Simulation summary

crystal & symmetry & theory & mean distance from Ag to its 4 nearest neighbours [Å] \\
\hline
HgAg$_{2}$GeSSe$_{3}$ & Cm, no. 8 & r2SCAN & 2.616 \\